Computed values

- Ti2GaBiS6 [P21/m, monoclinic]: r2SCAN average atomic basin volume of bismuth from Bader analysis 22.1 Å³, average atomic basin volume of gallium from Bader analysis 12.6 Å³, average atomic basin volume of titanium from Bader analysis 9.9 Å³, average atomic basin volume of sulfur from Bader analysis 26.5 Å³
- BeK2Cl4 [P21/m, monoclinic]: r2SCAN+rVV10 average atomic basin volume of potassium from Bader analysis 20.8 Å³, average atomic basin volume of beryllium from Bader analysis 1.8 Å³, average atomic basin volume of chlorine from Bader analysis 33.0 Å³
- VNi2AgSe4 [P-42m, tetragonal]: r2SCAN average atomic basin volume of silver from Bader analysis 23.2 Å³, average atomic basin volume of nickel from Bader analysis 14.1 Å³, average atomic basin volume of vanadium from Bader analysis 10.3 Å³, average atomic basin volume of selenium from Bader analysis 30.6 Å³
- AuSr2As [Amm2, orthorhombic]: r2SCAN+rVV10 average atomic basin volume of strontium from Bader analysis 20.1 Å³, average atomic basin volume of gold from Bader analysis 36.2 Å³, average atomic basin volume of arsenic from Bader analysis 37.1 Å³
- Co5AgSe8 [Cm, monoclinic]: r2SCAN average atomic basin volume of silver from Bader analysis 24.7 Å³, average atomic basin volume of cobalt from Bader analysis 10.4 Å³, average atomic basin volume of selenium from Bader analysis 22.3 Å³
- ZnAu4Sr [C2/m, monoclinic]: r2SCAN average atomic basin volume of strontium from Bader analysis 18.9 Å³, average atomic basin volume of gold from Bader analysis 23.5 Å³, average atomic basin volume of zinc from Bader analysis 13.9 Å³
- barium hexafluoronickelate(IV) [R-3m, rhombohedral]: r2SCAN+U average atomic basin volume of barium from Bader analysis 24.9 Å³, average atomic basin volume of nickel from Bader analysis 5.9 Å³, average atomic basin volume of fluorine from Bader analysis 13.1 Å³
- RbNpSnTe3 [P21/m]: r2SCAN+rVV10 average atomic basin volume of rubidium from Bader analysis 29.8 Å³, average atomic basin volume of neptunium from Bader analysis 23.8 Å³, average atomic basin volume of tin from Bader analysis 27.9 Å³, average atomic basin volume of tellurium from Bader analysis 49.0 Å³
- ZnPt2Pd [P21/m, monoclinic]: r2SCAN average atomic basin volume of palladium from Bader analysis 15.0 Å³, average atomic basin volume of platinum from Bader analysis 16.7 Å³, average atomic basin volume of zinc from Bader analysis 10.5 Å³
- LaPtZnGa2 [Imm2]: r2SCAN average atomic basin volume of lanthanum from Bader analysis 22.0 Å³, average atomic basin volume of platinum from Bader analysis 25.5 Å³, average atomic basin volume of zinc from Bader analysis 15.5 Å³, average atomic basin volume of gallium from Bader analysis 17.9 Å³
- Zn3CuBa3 [C2/m, monoclinic]: r2SCAN average atomic basin volume of barium from Bader analysis 32.9 Å³, average atomic basin volume of copper from Bader analysis 22.9 Å³, average atomic basin volume of zinc from Bader analysis 31.3 Å³
- Sc2MgRh4Ga [P4/mmm]: r2SCAN average atomic basin volume of scandium from Bader analysis 9.6 Å³, average atomic basin volume of magnesium from Bader analysis 5.2 Å³, average atomic basin volume of rhodium from Bader analysis 21.1 Å³, average atomic basin volume of gallium from Bader analysis 12.9 Å³
- MgNiPtO4 [Imma]: r2SCAN+U average atomic basin volume of magnesium from Bader analysis 5.5 Å³, average atomic basin volume of nickel from Bader analysis 8.6 Å³, average atomic basin volume of platinum from Bader analysis 12.4 Å³, average atomic basin volume of oxygen from Bader analysis 12.8 Å³
- CdRb2O2 [Pbcn, orthorhombic]: r2SCAN average atomic basin volume of rubidium from Bader analysis 25.7 Å³, average atomic basin volume of cadmium from Bader analysis 18.8 Å³, average atomic basin volume of oxygen from Bader analysis 17.8 Å³
- Pt8Pd3Rh [P1, triclinic]: r2SCAN average atomic basin volume of rhodium from Bader analysis 13.7 Å³, average atomic basin volume of palladium from Bader analysis 13.8 Å³, average atomic basin volume of platinum from Bader analysis 15.8 Å³
- ordered Fr2Te0.5Se0.5 [P4/mmm, tetragonal]: r2SCAN+rVV10 average atomic basin volume of francium from Bader analysis 47.3 Å³, average atomic basin volume of tellurium from Bader analysis 63.3 Å³, average atomic basin volume of selenium from Bader analysis 51.5 Å³
- Ba3(BO3)Br3 [P-1]: r2SCAN+rVV10 average atomic basin volume of barium from Bader analysis 26.3 Å³, average atomic basin volume of boron from Bader analysis 1.7 Å³, average atomic basin volume of oxygen from Bader analysis 16.1 Å³, average atomic basin volume of bromine from Bader analysis 37.9 Å³
- MnAgLiCl6 [P-31c, trigonal]: r2SCAN+U average atomic basin volume of lithium from Bader analysis 3.5 Å³, average atomic basin volume of silver from Bader analysis 18.2 Å³, average atomic basin volume of manganese from Bader analysis 8.7 Å³, average atomic basin volume of chlorine from Bader analysis 27.0 Å³
- AgLaGeTe3 [P21/m, monoclinic]: r2SCAN+rVV10 average atomic basin volume of silver from Bader analysis 20.4 Å³, average atomic basin volume of lanthanum from Bader analysis 23.6 Å³, average atomic basin volume of germanium from Bader analysis 19.9 Å³, average atomic basin volume of tellurium from Bader analysis 37.3 Å³
- Zn4MnSc [F-43m, cubic]: r2SCAN average atomic basin volume of scandium from Bader analysis 11.7 Å³, average atomic basin volume of manganese from Bader analysis 16.1 Å³, average atomic basin volume of zinc from Bader analysis 16.1 Å³
- Cu4Mg3Sc2 [P-3m1, trigonal]: r2SCAN average atomic basin volume of scandium from Bader analysis 12.2 Å³, average atomic basin volume of magnesium from Bader analysis 6.5 Å³, average atomic basin volume of copper from Bader analysis 26.5 Å³
- IrRhGe4 [C2/c, monoclinic]: r2SCAN average atomic basin volume of rhodium from Bader analysis 18.4 Å³, average atomic basin volume of iridium from Bader analysis 21.1 Å³, average atomic basin volume of germanium from Bader analysis 15.8 Å³
- Co5Y8 [P21/c, monoclinic]: r2SCAN average atomic basin volume of yttrium from Bader analysis 21.2 Å³, average atomic basin volume of cobalt from Bader analysis 28.2 Å³
- Al3Ca3P [P21/m, monoclinic]: r2SCAN average atomic basin volume of calcium from Bader analysis 15.6 Å³, average atomic basin volume of aluminum from Bader analysis 27.7 Å³, average atomic basin volume of phosphorus from Bader analysis 41.9 Å³
- Fe3Mg2P [R-3m, rhombohedral]: r2SCAN average atomic basin volume of magnesium from Bader analysis 5.6 Å³, average atomic basin volume of iron from Bader analysis 16.8 Å³, average atomic basin volume of phosphorus from Bader analysis 19.8 Å³
- sodium zinc arsenate [P63, hexagonal]: r2SCAN average atomic basin volume of sodium from Bader analysis 9.0 Å³, average atomic basin volume of zinc from Bader analysis 11.0 Å³, average atomic basin volume of arsenic from Bader analysis 7.7 Å³, average atomic basin volume of oxygen from Bader analysis 16.9 Å³
- In2Eu6NH [Fm-3m, cubic]: r2SCAN+rVV10 average atomic basin volume of europium from Bader analysis 23.3 Å³, average atomic basin volume of indium from Bader analysis 47.4 Å³, average atomic basin volume of nitrogen from Bader analysis 15.0 Å³, average atomic basin volume of hydrogen from Bader analysis 10.5 Å³
- AgFe3(CO3)4 [R32]: r2SCAN+U average atomic basin volume of silver from Bader analysis 17.4 Å³, average atomic basin volume of iron from Bader analysis 8.9 Å³, average atomic basin volume of carbon from Bader analysis 2.9 Å³, average atomic basin volume of oxygen from Bader analysis 12.7 Å³
- IrRhNi [Imm2, orthorhombic]: r2SCAN average atomic basin volume of nickel from Bader analysis 9.9 Å³, average atomic basin volume of rhodium from Bader analysis 13.4 Å³, average atomic basin volume of iridium from Bader analysis 15.3 Å³
- ScInP2O8 [I-4m2, tetragonal]: r2SCAN average atomic basin volume of scandium from Bader analysis 8.2 Å³, average atomic basin volume of indium from Bader analysis 10.4 Å³, average atomic basin volume of phosphorus from Bader analysis 2.7 Å³, average atomic basin volume of oxygen from Bader analysis 13.1 Å³
- K2Y2HfSe6 [C2/m]: r2SCAN+rVV10 average atomic basin volume of potassium from Bader analysis 22.0 Å³, average atomic basin volume of yttrium from Bader analysis 15.0 Å³, average atomic basin volume of hafnium from Bader analysis 13.4 Å³, average atomic basin volume of selenium from Bader analysis 38.4 Å³
- Bi2LuO4Cl [P4/mmm, tetragonal]: r2SCAN average atomic basin volume of lutetium from Bader analysis 11.6 Å³, average atomic basin volume of bismuth from Bader analysis 19.8 Å³, average atomic basin volume of oxygen from Bader analysis 13.0 Å³, average atomic basin volume of chlorine from Bader analysis 28.1 Å³